{"compound": "orthorhombic Ni1 Si3 Ti1", "space_group": "#65", "method": "DFT (PBEsol)", "θ_D from the mean sound velocity [K]": 580.6}
{"compound": "orthorhombic B2 Mn1 Ti2", "space_group": "#65", "method": "DFT (PBEsol)", "θ_D from the mean sound velocity [K]": 786.9}